DFT results

At the r²SCAN level, Ba$_{12}$Sr$_{6}$Ca (space group R$\bar{3}$) shows a hull distance of 47 meV atom⁻¹, a cohesive energy of 1.94 eV/atom, a N(E$_{F}$) of 1.07 per eV per atom, a Sommerfeld parameter γ from the bare DOS at E$_{F}$ of 47.7 mJ/(mol K²) and a D$_{calc}$ of 3.01 g/cc. At the r²SCAN level, GaCr$_{4}$Se$_{8}$ (space group F$\bar{4}$3m) shows a hull distance of 4 meV atom⁻¹, a cohesive energy of 3.63 eV/atom, a N(E$_{F}$) of 0.64 per eV per atom, a Sommerfeld parameter γ from the bare DOS at E$_{F}$ of 19.8 mJ/(mol K²) and a D$_{calc}$ of 5.35 g/cc. According to r²SCAN, Zr$_{2}$Cr$_{2}$Ge$_{2}$C (space group C2/m) has a hull distance of 69 meV atom⁻¹, a cohesive energy of 5.31 eV/atom, a N(E$_{F}$) of 0.60 per eV per atom, a Sommerfeld parameter γ from the bare DOS at E$_{F}$ of 9.87 mJ/(mol K²) and a D$_{calc}$ of 6.92 g/cc. At the PET-OMAD-S (machine-learned potential) level, RuRhAl$_{2}$ (space group P4/mmm) shows a minimum optical phonon frequency ω$_{min}$ at the Γ point (imaginary modes negative) of 156.2 cm⁻¹, a directionally averaged linear coefficient of thermal expansion (CTE) at 300 K of 8.539 ppm/°C, an in-plane (⊥ c) coefficient of linear thermal expansion at 300 K of 8.829 ppm/°C, a linear expansion coefficient α$_{∥c}$ at 300 K of 7.958 ppm/°C, a thermodynamic Grüneisen parameter γ$_{th}$ at 300 K of 1.806 and a C$_{P}$(T = 300 K) of 89.84 J/(mol K).